First-principles data

| Crystal | Symmetry | Functional | Result |
|---|---|---|---|
| Zn2Ir2SrB | P4/mmm, No. 123 | DFT-r2SCAN | bare conduction-electron plasma energy Ep 3.93 eV; smallest eigenvalue of the unscreened plasma frequency tensor 3.57 eV; lowest plasmon excitation energy 14.71 eV; total solar absorptance of an opaque surface 55 %; visible light transmittance of a 10 nm film 39 %; bandwidth of hyperbolic dispersion 0.00 eV |
| In2GaSe4 | I-42m | r²SCAN+rVV10 | bare conduction-electron plasma energy Ep 3.13 eV; smallest eigenvalue of the unscreened plasma frequency tensor 2.21 eV; lowest plasmon excitation energy 1.21 eV; width of the transparent region above the plasmon frequency 0.00 eV; total solar absorptance of an opaque surface 72 %; visible light transmittance of a 10 nm film 75 % |